Compound; Symmetry; System; Theory; Result
LaNi2In; R-3m; -; SevenNet-l3i5 (machine-learned potential); Debye temperature from elastic constants 232.9 K
NiIr2Zn8; Immm; -; r2SCAN; "Im ε_inter at ħω = 3 eV 12; Im ε_inter at ħω = 5 eV 8.6"
film of tetragonal BaTiO3(110) on Ba2ZrO4(001); -; -; r²SCAN+rVV10; "work of interfacial separation 0.714 J/m2; closest atomic contact across the interface 2.53 Å; interface dipole potential step ΔV 1.13 eV"
InGa2Sb2P; Cmc21; -; PET-OMAD-S (machine-learned potential); E_form -0.14 eV/atom
Ba4Mn2O7; Cmce; -; HSE06; calculated energy band gap 3.18 eV
Cs2K3IrO6; C2/m; -; r²SCAN shifted to the HSE06 gap; "calculated offset of the absorption onset above the band gap 0.05 eV; lowest photon energy with direct absorption coefficient α_dir ≥ 10 μm⁻¹ 1.34 eV; optical absorption coefficient for vertical transitions at a wavelength of 589 nm 3.0 per μm; maximum theoretical PV efficiency for a 0.5-micrometer-thick absorber (direct absorption only) 26.0 %"
Ca2Pd4Ge3Sb; P-4m2; -; r2SCAN; "Im ε_inter at ħω = 0.5 eV 54; Im ε_inter at ħω = 0.75 eV 45; Im ε_inter at ħω = 1 eV 43; Im ε_inter at ħω = 1.25 eV 28; Im ε_inter at ħω = 1.5 eV 18; Im ε_inter at ħω = 2 eV 11"
(01-12)-oriented SrMn(CO3)2 surface; R-3; top layer a half layer of O, then C, O, a half layer of O and SrMn, from the bulk band edges; r²SCAN+U; surface ionization potential 6.47 eV
Lu3Ni8Al; P63/mmc; (0001) surface, no spin; r2SCAN; surface formation energy 2.06 J/m2
La(CN2)Cl; P21/m; Cl vacancy; r²SCAN with HSE06 band edges; full width at half maximum of the emission band at 300 K for hole capture at charge 0 0.48 eV
Cs2AcU3O12; R-3m; -; r2SCAN; "mean Bader charge on cesium atoms 0.92 e; mean Bader charge on actinium atoms 2.38 e; mean Bader charge on uranium atoms 3.01 e; mean Bader charge on oxygen atoms -1.10 e"
LaSnF7; P21/c; electrons; HSE06 with spin–orbit coupling; "Seebeck coefficient α for a doping density of 1e+18/cm³ at 900 K -612 uV/K; Seebeck coefficient α for a doping density of 1e+19/cm³ at 900 K -414 uV/K; Seebeck coefficient α for a doping density of 1e+20/cm³ at 900 K -222 uV/K; Seebeck coefficient α for a doping density of 1e+21/cm³ at 900 K -50 uV/K"
Ta10Ge6B; P-31m; -; r2SCAN; "volume-normalised absorption cross-section of a small spherical particle in water over 400–700 nm 13 μm²/μm³; volume-normalised absorption cross-section of a small spherical particle in water over 700–1350 nm 4.6 μm²/μm³"
LuSeF; Cmcm; -; SOGGA; "average electronic part of the relative permittivity 5.447; mean long-wavelength refractive index 2.334"
CoPt12Sn3; P4/mmm; -; r2SCAN; "shortest Co–Pt bond length 2.73 Å; minimum Pt–Pt interatomic distance 2.73 Å; shortest Pt–Sn bond length 2.82 Å"
Tl2PdCl3Br; Amm2; -; rVV10; volume per atom 31.3 Å^3/atom
La2NiSnO6; P21/c; -; r²SCAN+U; "shortest Sn–O bond length 2.06 Å; shortest Ni–O bond length 2.09 Å; shortest La–O bond length 2.40 Å"
(11-21)-oriented ErZnTl surface; P63/mmc; top layer a half layer of Er, then ZnTl; r2SCAN; azimuthally averaged tensile surface stress 1.5 N/m
MgCoAs2O7; P21/c; -; r²SCAN+U shifted to the HSE06 gap; "n at 589 nm along the indicatrix axis 50° from the crystallographic c axis 1.77; index of refraction at 25° to the a-axis for a wavelength of 589 nm 1.81; refractive index n along [010] at λ = 589 nm 1.81"
MgZnTe2; P-4m2; under biaxial strain of -2.25% in the (001) plane; HSE06; calculated E_g^dir 2.641 eV
Fe4RbKSe4; P4/nmm; 2/2 superlattice; PBEsol; "average DOS within approximately ±0.4 eV of the Fermi level 0.652 states/eV per atom; spin polarization near the Fermi level 16.90 %; largest single-site spin moment (m_max) 2.721 μB"
phi-AgIn2; I4/mcm; -; r2SCAN; "ρ_a(300 K) 13 uOhm cm; c-axis resistivity at 300 K 14 uOhm cm"
LiSr2NTe; P4/mmm; -; PBEsol+D3; bulk modulus K 54 GPa
(010)-oriented MnGa2TeO8 surface; Cmmm; top layer 2 O, then MnGa2TeO4, from the bulk band edges; HSE06; surface ionization potential 8.80 eV